First-principles data

Crystal  Symmetry  System  Functional  DFT (RPBE) adsorption energy for N* [eV]
Sc4SiTe4  I4/m  (001) surface, slab: large  RPBE  -0.78